A sheet of ordered Sn0.5Ge0.5SSe (P21/m) (1L nanosheet) was studied in HSE (remark: doubtful), where its surface electron affinity χ equals 5.6 eV. Within r²SCAN, Bi2CuO12Se4 (P21/c) is found to have a VB effective density of states at room temperature of 2.5e+20 cm^-3, a spacing between the uppermost valence band and the next one of like spin of 0.00 eV and an absolute energy difference between the majority- and minority-spin VBMs of 0.50 eV. Within GGA-PBEsol, HfLiRhSi (F-43m) (remark: doubtful: two programs disagree under PBEsol) is found to have an average electron effective mass of 1.13 m_0. AuGeSr2 (P21/m) was studied in r²SCAN, where its average partial charge on strontium by Bader partitioning equals 1.35 e, its average partial charge on gold by Bader partitioning equals -1.39 e and its average partial charge on germanium by Bader partitioning equals -1.31 e. Within r²SCAN, the 193Ir Mössbauer spectrum of MnRh2IrO8 (Cmmm) is found to have an Ir isomer shift relative to Ir metal of -0.31 mm/s. AgGa3Y2Zn4 (P-4m2) was studied in GGA-PBEsol, where its average volume per atom equals 18 Å^3/atom. cubic perovskite BaO3V was studied in r²SCAN, where its heat of formation equals -3.0 eV/atom. Within r²SCAN, Pd12PtZn3 (P4/mmm) is found to have a N(EF) of 1.24 per eV per atom.